At the hybrid DFT (HSE06) level, AgNa5Sb2S6 [Pm] shows a theoretical direct gap Eg^dir of 3.04 eV and a calculated density of 3.13 g/cm³.

According to DFT (r2SCAN), C15 Rh2Sr has a calculated density of 8.56 g/cm³, a formation energy with respect to competing phases of -57 meV per atom, an atomisation energy per atom of 4.50 eV/atom and a DOS at the Fermi level of 0.78 per eV per atom. When it is measured, the density is 8.605 g/cm³ (Cu2Mg type (C15)).